According to r2SCAN, Ba3MoOSe4 (space group C2/m, No. 12) (remark: the magnetic order is undecided) has a net moment of 0.00 μB/formula unit.
According to r2SCAN, PrCr2Al20 (space group Fd-3m, No. 227) (remark: 4f moments left out) has a net moment of 3.25 μB/formula unit.
According to r2SCAN+rVV10, SbTeS3 (space group P21/m, No. 11) has a net moment of 0.00 μB/formula unit.
According to PBE, DyPt2Si (space group Pnma, No. 62) (remark: 4f moments left out) has a net moment of 0.00 μB/formula unit.
According to r2SCAN, LiPd3H2 (space group Cmmm, No. 65) has a net moment of 0.00 μB/formula unit.
At the r2SCAN+rVV10 level, Zn4S3Cl2 (space group Pmn21) shows a net moment of 0.00 μB/formula unit.
At the r2SCAN+rVV10 level, La5Si2Bi2 (space group Cmce, No. 64) shows a net moment of 2.2 μB/formula unit.
According to r2SCAN, ZrTiB4 (space group Cmmm) has a net moment of 0.00 μB/formula unit.
According to r2SCAN, Hf2ZrHgB4 (space group P-6m2, No. 187) has a net moment of 0.00 μB/formula unit.
According to PBEsol, AgMn2GaTe4 (space group I-42m) (remark: not the ground state) has a net moment of 9.80 μB/formula unit.
At the r2SCAN level, molybdomenite (PbSeO3) shows a net moment of 0.00 μB/formula unit.
According to r2SCAN, TiTa2GeCN (space group P63mc, No. 186) has a net moment of 0.00 μB/formula unit.
At the SOGGA level, CdCoO2 (space group P4/nmm, No. 129) (remark: not the ground state) shows a net moment of 3.05 μB/formula unit.
According to r2SCAN, LaPd3Au2 (space group P6/mmm, No. 191) has a net moment of 0.00 μB/formula unit.
At the PBEsol level, TiRuO4 (space group Cmmm, No. 65) (remark: other calculations of this phase find no net moment) shows a net moment of 1.06 μB/formula unit.
According to PBEsol, Ti4WCu3 (space group P4/mmm, No. 123) (remark: another spin order may be lower) has a net moment of 1.81 μB/formula unit.